CeRh2B2C (I4/mmm) | PBEsol | volume of the conventional unit cell: 147.3 Å³ | number of formula units Z: 2
Ba6IrSb (R3, No. 146) | r2SCAN | unit cell volume (hexagonal axes): 1381 Å³ | number of atoms in the cell: 24 | volume per atom: 57.54 Å³
CuS2 (Pnnm) | PBE+D3(BJ) | volume of the conventional unit cell: 95.62 Å³ | number of formula units Z: 2
GaHf2TaO8 (I-42m, No. 121) | r2SCAN | unit cell volume (24 atoms): 253.4 Å³ | volume per atom: 10.56 Å³
Fe2CoRhIr2 (P-3m1, No. 164) | r2SCAN | conventional cell volume: 80.40 Å³ | number of formula units Z: 1
LiV4O10 (P-1, No. 2) | r2SCAN+U | volume of the conventional unit cell (Z = 2): 373.5 Å³
Cs2RbCdF6 (C2/m) | r2SCAN | conventional cell volume: 424.7 Å³ | number of formula units Z: 2 | volume per atom: 21.23 Å³
MoPd3Pt3 (P63/m) | r2SCAN | cell volume (14 atoms): 210.7 Å³